* rhombohedral Mg3TeO6 (space group R-3): r2SCAN meta-GGA unit cell volume (hexagonal axes, Z = 6) 661.2 Å³
* hexagonal Sc3Pt3Al2 (space group P6_3/mcm): r2SCAN meta-GGA unit cell volume 285.3 Å³, number of formula units Z 2
* triclinic C3H6N8 (space group P-1): r2SCAN+rVV10 cell volume (34 atoms) 279.6 Å³
* Cu4In3Bi (space group Pmm2): MACE-MPA-0 (machine-learned potential) unit cell volume 159.4 Å³, number of formula units Z 1
* LuZnPO (space group R-3m): r2SCAN meta-GGA unit cell volume (hexagonal axes, Z = 6) 377.5 Å³, volume per atom 15.73 Å³
* tetragonal Y2NiN2 (space group I4/mmm): MACE-MPA-0 (machine-learned potential) unit-cell volume (Z = 2) 143.8 Å³
* EuLa2O4I (space group P4/mmm): LDA+U cell volume 151.3 Å³, number of formula units Z 1, volume per atom 18.92 Å³
* hexagonal SrPd3Si2 (space group P6/mmm): r2SCAN meta-GGA volume of the unit cell (Z = 1) 106.7 Å³
* rhombohedral NiTe (space group R3m): GGA-PBEsol cell volume (hexagonal axes, Z = 9) 330.8 Å³
* rhombohedral In6AlSb7 (space group R3m): BEEF-vdW conventional cell volume (hexagonal axes) 1528 Å³, number of formula units Z 3, volume per atom 36.37 Å³
* tetragonal Mn2Fe3Zn (space group P4/mmm): r2SCAN meta-GGA unit cell volume 77.64 Å³, number of atoms in the cell 6, volume per atom 12.94 Å³
* trigonal ZnSbAsO6 (space group P-31c): r2SCAN meta-GGA unit cell volume (18 atoms) 193.7 Å³
* orthorhombic Na2PdPtP2S8 (space group Fmmm): GGA-PBEsol cell volume V (Z = 4) 1294 Å³
* tetragonal Zr2MoSi2 (space group P4/mbm): HSE06 hybrid DFT unit-cell volume (Z = 2) 169.3 Å³
* monoclinic Mg6Ir4ZnCdSi4 (space group Cm): GGA-PBEsol cell volume V 520.8 Å³, number of formula units Z 2
* tetragonal Nb2Ni (space group I4/mcm): r2SCAN meta-GGA unit cell volume (12 atoms) 186.8 Å³
* monoclinic ZrSnSe4 (space group P2_1/m): HSE06+D3 unit-cell volume (Z = 2) 318.6 Å³
* TiMo2Nb3C3 (space group R3): HSE12 unit cell volume (hexagonal axes, Z = 3) 352.3 Å³
* C15 NbCo2 (space group Fd-3m): PET-OMat (a learned potential that was trained on PBE), at its own relaxed structure and not DFT's conventional cell volume (Z = 8) 303.6 Å³
* tetragonal CuInSiTe4 (space group I-4): r2SCAN+rVV10 unit cell volume 433.7 Å³, number of atoms in the cell 14
* trigonal MgCu2ZnGa2 (space group P-3m1): DFT-LDA unit-cell volume 85.19 Å³, number of formula units Z 1
* orthorhombic ThNi3 (space group Cmcm): r2SCAN+rVV10 unit cell volume (Z = 4) 244.5 Å³
* monoclinic La(CN2)Cl (space group P2_1/m): r2SCAN meta-GGA volume of the conventional unit cell 160.7 Å³, number of formula units Z 2
* orthorhombic CsSnH (space group Ama2): GGA-PBEsol unit cell volume 390.1 Å³, number of atoms in the cell 12
* rhombohedral Zn4SSe3 (space group R3m): Stillinger-Weber (force field) unit cell volume (hexagonal axes) 529.8 Å³, number of formula units Z 3
* NbMo4PtAl2 (space group Pm): GGA-PBEsol unit cell volume 122.2 Å³, number of atoms in the cell 8
* orthorhombic Ta3W (space group Immm): HSE06 hybrid DFT conventional cell volume 139.7 Å³, number of formula units Z 2, volume per atom 17.47 Å³
* orthorhombic GaSiPN4 (space group I2_12_12_1): r2SCAN meta-GGA unit cell volume 277.8 Å³, number of formula units Z 4
* zincblende LiBr: vdW-DF2 unit cell volume (Z = 4) 215.6 Å³
* tetragonal Hf2Nb2Ga (space group I4/mmm): PET-OMat-S (machine-learned potential) conventional cell volume (10 atoms) 191.5 Å³, volume per atom 19.15 Å³
* Mg5Au2Cd4 (space group Pbam): r2SCAN meta-GGA conventional cell volume 441.1 Å³, number of formula units Z 2
* Hf2ZrS3Se3 (space group P3m1): PBE+D3(BJ) unit cell volume (Z = 1) 206.2 Å³